First-principles data

When Al31C16SbSe8S8 (P1) is calculated with r2SCANh, the total magnetic moment per formula unit is 0.00 μB.
We ran DFT-HSE06 on ThTl2F6 (P-62m) and found that its total magnetic moment per formula unit is 0.00 μB.
When In2RaPo4 (P4/nbm) is calculated with DFT-r2SCAN, the total magnetic moment per formula unit is 0.00 μB.
When Al4Ru6CsAs2 (P4/mmm) is calculated with DFT-r2SCAN, the total magnetic moment per formula unit is 0.00 μB.
When VWN3 (P-6m2) is calculated with DFT-r2SCAN, the total magnetic moment per formula unit is 0.00 μB.
We ran rVV10 on Al2NiS4 (C2/m) and found that its total magnetic moment per formula unit is 0.00 μB.
When Pt6V2B (Fm-3m) is calculated with SCAN (remark: another spin order may be lower), the total magnetic moment per formula unit is 4.98 μB.
We ran DFT-r2SCAN on IrAgPb (Pnma) and found that its total magnetic moment per formula unit is 0.00 μB.